Compound & Space group & Theory & Longitudinal sound speed of a polycrystal [km/s] & Shear sound speed of a polycrystal [km/s] & Debye temperature from the elastic constants [K] \\
\hline
ZnBe3Te4 & P-43m & r2SCAN, from the elastic constants & 4.51 & 2.65 & 301 \\